First-principles data

According to r2SCAN+U+rVV10, In2CrTiF8 (space group P-1, no. 2) (evaluated at temperature T = 300 K) has a phonon frequency below which 50% of the heat is carried of 160 1/cm and a phonon frequency below which 90% of the heat is carried of 397 1/cm.
According to r2SCAN+rVV10, the (001) surface plane of K3NbS4 (space group Pnma, no. 62) (terminated by S over 2 K, from the bulk band edges) has a surface ionization energy of 4.78 eV.
According to r2SCAN+rVV10, NaSiO(OH)3 (space group R-3, no. 148) has a shear elastic modulus of 22 GPa and a tensile modulus of 58 GPa.
According to hybrid DFT (HSE06), RbCdCrF6 (space group Imma) has a calculated smallest direct gap of 5.10 eV.
At the r2SCAN with HSE06 band edges level, interstitial N in gamma-Ge3N4 (space group Fd-3m) (remark: further charges may be stable) shows a number of unpaired electrons in the +3 charge state of 0.00, a number of unpaired electrons in the +2 charge state of 1, a number of unpaired electrons in the +1 charge state of 0.00, a number of unpaired electrons in the 0 charge state of 1 and a number of unpaired electrons in the -1 charge state of 0.00.
According to r2SCAN with spin–orbit coupling, Co2ZrAl (space group Fm-3m) has a magnetic anisotropy energy density of -0.93 MJ/m³ and a magnetic anisotropy energy (MAE) of -0.16 meV per magnetic atom.
At the DFT (r2SCAN) level, ZnFe2GeN4 (space group Pmn21, no. 31) shows a mass density of 5.58 g/cm3, an energy above the convex hull of competing phases of 47 meV atom⁻¹ and a cohesive energy of 4.43 eV per atom.
According to hybrid DFT (HSE06), CuNiGe4 (space group R-3m, no. 166) has an average volume per atom of 16.1 Å3/atom.